DFT results

Formula & Symmetry & Functional & Result \\
\hline
Ti$_{2}$TaPtN & P4/mmm & r²SCAN & interband ε2 (0.5 eV) 37; interband ε2 (0.75 eV) 42; interband ε2 (1 eV) 37; interband ε2 (1.25 eV) 30; interband ε2 (1.5 eV) 26; interband ε2 (2 eV) 23 \\
Cr4Mn5Al & P4/mmm & r²SCAN & interband ε2 (3 eV) 16; interband ε2 (5 eV) 10 \\
Ba2MgIn3Ge4 & P-4m2 & r²SCAN & interband ε2 (0.5 eV) 23; interband ε2 (0.75 eV) 21; interband ε2 (1 eV) 18; interband ε2 (1.25 eV) 13; interband ε2 (1.5 eV) 13; interband ε2 (2 eV) 20 \\
TcRu & P-6m2 & r²SCAN & interband ε2 (3 eV) 35; interband ε2 (5 eV) 12 \\
TiCrRhAl & F$\bar{4}$3m & r²SCAN & interband ε2 (0.5 eV) 35; interband ε2 (0.75 eV) 19; interband ε2 (1 eV) 19; interband ε2 (1.25 eV) 23; interband ε2 (1.5 eV) 26; interband ε2 (2 eV) 29 \\
Rh3IrB3 & R-3 & r²SCAN & interband ε2 (3 eV) 14; interband ε2 (5 eV) 9.8 \\
LaPdAlSi$_{2}$ & I$\bar{4}$m2 & r²SCAN & interband ε2 (0.5 eV) 72; interband ε2 (0.75 eV) 32; interband ε2 (1 eV) 36; interband ε2 (1.25 eV) 21; interband ε2 (1.5 eV) 23; interband ε2 (2 eV) 17 \\
Sr$_{3}$Au$_{4}$In$_{2}$ & C2/m & r²SCAN & interband ε2 (0.5 eV) 75; interband ε2 (0.75 eV) 42; interband ε2 (1 eV) 30; interband ε2 (1.25 eV) 20; interband ε2 (1.5 eV) 16; interband ε2 (2 eV) 14 \\